We ran DFT-PBEsol on NaLaTi2O6 (P4/mmm) and found that its volume of the conventional unit cell is 115.6 Å³ and its number of atoms in the cell is 10.
We ran SCAN+rVV10 on CdY2PbO6 (R3) and found that its volume of the conventional unit cell (hexagonal axes, 30 atoms) is 427.8 Å³.
We ran PET-MAD-S 1.6+D3(BJ) (machine-learned potential) on SO2 (P1) and found that its volume of the conventional unit cell (Z = 2) is 109.5 Å³.
We ran r2SCAN+rVV10 on La6GeAs2Se3 (C2/m) and found that its volume of the conventional unit cell is 698.4 Å³, its number of atoms in the cell is 24 and its volume per atom is 29.10 Å³.
We ran MACE-MPA-0 (machine-learned potential) on hcp Pt and found that its volume of the conventional unit cell is 31.75 Å³ and its number of atoms in the cell is 2.
We ran DFT-PBEsol on Cu4Al3 (R3) and found that its volume of the conventional unit cell (hexagonal axes) is 267.6 Å³ and its number of atoms in the cell is 21.
We ran r2SCAN+D3(BJ) on SrMg2As2O8 (R-3) and found that its volume of the conventional unit cell (hexagonal axes) is 462.7 Å³, its number of formula units Z is 3 and its volume per atom is 11.86 Å³.
We ran DFT-PBEsol on Ga5N2PSb2 (R3m) and found that its volume of the conventional unit cell (hexagonal axes, 30 atoms) is 581.9 Å³.
We ran DFT-HSE06 on CdGaPS (Cc) and found that its volume of the conventional unit cell (Z = 4) is 365.1 Å³ and its volume per atom is 22.82 Å³.
When MgSeO3 (R-3) is calculated with HSE06+D3, the volume of the conventional unit cell (hexagonal axes, Z = 6) is 383.1 Å³.
When Cr3Ge (Pm-3n) is calculated with mBEEF, the volume of the conventional unit cell (8 atoms) is 91.23 Å³ and the volume per atom is 11.40 Å³.
When C8H7O2RbTe (P21/c) is calculated with r2SCAN+rVV10, the volume of the conventional unit cell (76 atoms) is 956.1 Å³.